Crystal	Space group	Functional	Result
Sc3RhGa12	P4/mmm	DFT-r2SCAN	unscreened plasma energy of free electrons 4.50 eV; least unscreened plasma energy over polarisations 3.30 eV; lowest plasmon 14.62 eV; plasmonic quality −ε1/ε2 at 633 nm 0.20; sunlight absorbed by an opaque piece 32 %; daylight through a 10 nm film 13 %
La2Pd2SnP	P-6m2	DFT-r2SCAN	unscreened plasma energy of free electrons 3.02 eV; least unscreened plasma energy over polarisations 1.23 eV; lowest plasmon 13.14 eV; interband onset 0.46 eV; sunlight absorbed by an opaque piece 53 %; daylight through a 10 nm film 34 %
monoclinic Cu3Ag	#11	DFT-r2SCAN	unscreened plasma energy of free electrons 8.07 eV; plasmonic quality −ε1/ε2 at 633 nm 1.5; sunlight absorbed by an opaque piece 19 %; daylight through a 10 nm film 40 %; width of hyperbolic range 0.00 eV; mean interband ε2 from 800 to 2500 nm 14
tetragonal Ti6ZnAl	#123	DFT-r2SCAN	unscreened plasma energy of free electrons 2.55 eV; least unscreened plasma energy over polarisations 2.46 eV; lowest plasmon 16.01 eV; plasmonic quality −ε1/ε2 at 633 nm 0.11; sunlight absorbed by an opaque piece 40 %; daylight through a 10 nm film 22 %